DFT results

With r2SCAN meta-GGA, we obtain for the Th-Co compound ThCo2 (Cmmm) a unit cell volume of 111.5 Å³, a number of formula units Z of 2 and a volume per atom of 18.59 Å³.
Calculations on La3Rh2In3 (P-62m) with r2SCAN meta-GGA yield a volume of the conventional unit cell (8 atoms) of 205.4 Å³.
Calculations on the Ba-Pt-Fe-Zn compound Ba2PtFeZn6 (Fm-3m) with r2SCAN meta-GGA yield a cell volume (40 atoms) of 890.3 Å³.
With r2SCAN+U, we obtain for Ag2CuGeO4 (C2/m) a volume of the unit cell of 194.2 Å³ and a number of formula units Z of 2.
With OFR2, we obtain for Pb (lead) (Pm-3n) a unit cell volume (8 atoms) of 245.9 Å³ and a volume per atom of 30.74 Å³.
Calculations on Fe6InSb (iron indium antimonide) (P4/mmm) with HSE12 (remark: doubtful) yield a volume of the unit cell (8 atoms) of 118.9 Å³.
Calculations on InGa2BP4 (Amm2) with HSE06 hybrid DFT yield a unit-cell volume of 308.7 Å³, a number of atoms in the cell of 16 and a volume per atom of 19.30 Å³.
Calculations on ZnSnO2 (zinc tin oxide) (P4mm) with MACE-MPA-0+D3(BJ) (machine-learned potential) yield a unit cell volume of 66.01 Å³ and a number of formula units Z of 1.